## Fe3PtNi4 [P-1]
HLE17 results
remark: another spin order may be lower
total spin moment: 11.39 μB/formula unit

## L10 NiFe [P4/mmm, no. 123]
GGA-PBE results
total spin moment: 3.15 μB/formula unit

## As8S3 [R-3m]
r2SCAN+D4 results
total spin moment: 0.00 μB/formula unit

## pyrite-type SiN₂
r²SCAN results
total spin moment: 0.00 μB/formula unit

## Fe₂PtNi₂ [I4mm, no. 107]
rSCAN results
remark: another spin order may be lower
total spin moment: 7.48 μB/formula unit

## HfPd₂Ag₂ [Cmmm, no. 65]
GGA-PBEsol results
total spin moment: 0.00 μB/formula unit

## half-Heusler LiCdAs
r²SCAN results
total spin moment: 0.00 μB/formula unit

## TiRe2Al [Fm-3m]
GGA-PBEsol results
total spin moment: 0.00 μB/formula unit

## Co₂NiAl₄ [Cm, no. 8]
DFT-LDA results
total spin moment: 0.24 μB/formula unit

## La₂Ir [R-3m, no. 166]
revTPSS results
total spin moment: 0.00 μB/formula unit

## Th₂CH₂ [P-3m1, no. 164]
GGA-PBEsol results
total spin moment: 0.00 μB/formula unit

## LiBeH₃ [R-3, no. 148]
r²SCAN results
total spin moment: 0.00 μB/formula unit

## CoPd₂Zn [P4mm, no. 99]
MVS results
remark: another spin order may be lower
total spin moment: 1.97 μB/formula unit

## MgHgZn₂S₄ [I-42m, no. 121]
r²SCAN results
total spin moment: 0.00 μB/formula unit

## CaMg₂Sb₂ [P-3m1, no. 164]
GGA-PBE results
total spin moment: 0.00 μB/formula unit

## Th₂Pd₆B [Fm-3m, no. 225]
r²SCAN results
total spin moment: 0.00 μB/formula unit

## Mn₃Ag₂Cu [P3m1, no. 156]
GGA-PBE results
remark: doubtful; another spin order may be lower
total spin moment: 7.79 μB/formula unit

## LiInSiO4 [Pnma]
r2SCAN+rVV10 results
total spin moment: 0.00 μB/formula unit

## Ti₃Nb₂Ge₃ [P6₃/mcm, no. 193]
r²SCAN results
total spin moment: 0.00 μB/formula unit

## CaSn3O4 [P-62c]
r²SCAN results
total spin moment: 0.00 μB/formula unit

## Fe₆AlSi [P4/mmm, no. 123]
r²SCAN results
total spin moment: 14.41 μB/formula unit

## EuIr2P2 [I4/mmm]
r²SCAN results
total spin moment: 0.00 μB/formula unit

## CdCrSn [P4/nmm, no. 129]
rVV10 results
total spin moment: 0.00 μB/formula unit

## Na2RuBr6 [R-3]
PBEsol+SOC results
remark: another spin order may be lower
total spin moment: 1.96 μB/formula unit